First-principles data

DFT-HSE06 run on K2LiVF6 (Fm-3m) finished: maximum absolute local magnetic moment on V (atomic-sphere integration) = 1.54 Bohr magnetons
r2SCAN+rVV10 run on cubic Mo(100)/cubic Na3OCl(100) interface (remark: this method failed a lab check: work of separation) finished: work of separation W_sep = 2.04 J/m²
r2SCAN+rVV10 run on a-Si4N5H (ρ = 2.869 g/cm³) (remark: a learned potential made the glass) finished: phonon heat capacity C_v(100 K) in the harmonic approximation = 0.162 J/(g K), phonon heat capacity C_v(150 K) in the harmonic approximation = 0.321 J/(g K), phonon heat capacity C_v(200 K) in the harmonic approximation = 0.473 J/(g K), phonon heat capacity C_v(250 K) in the harmonic approximation = 0.609 J/(g K), phonon heat capacity C_v(300 K) in the harmonic approximation = 0.724 J/(g K), phonon heat capacity C_v(400 K) in the harmonic approximation = 0.899 J/(g K)
r2SCAN+U run on FeNa2O3 (P-1) finished: net magnetization = 0.00 μB/atom
DFT-PBEsol run on FeTi (Cmmm) finished: electronic density of states near the Fermi level (within about 0.2 eV) = 0.561 states/eV per atom, DOS spin polarization near E_F = 12.65 %, maximum local spin moment = 1.024 Bohr magnetons
SG4 run on Sc3Au2Ga4 (C2/m) finished: electronic density of states near the Fermi level (within about 0.2 eV) = 0.513 states/eV per atom
DFT-r2SCAN run on Co12Ta2P7 (P-6) finished: calculated fundamental gap including spin–orbit effects = 0.00 eV
DFT-r2SCAN run on RhAuS2 (P6_3/mmc) finished: mean atomic volume = 19.0 Å³/atom
DFT-r2SCAN run on Ni5B2P (I4/mcm) finished: reflectivity (450 nm) = 41 %, reflectivity (550 nm) = 49 %, reflectivity (633 nm) = 54 %, reflectivity (650 nm) = 55 %
r2SCAN+rVV10 run on hexagonal Mo2GaC(0001)/cubic Si(100) interface (remark: this method failed a lab check: work of separation) finished: work of separation W_sep = 3.96 J/m²
TASK run on SrCaSi (P42/mmc) (remark: doubtful) finished: effective mass of electrons = 0.50 m0
DFT-HSE06 run on Si2Te (Cmcm), two-dimensional (2D) nanosheet, thickness 1 layer (remark: doubtful) finished: calculated band-gap energy = 0.29 eV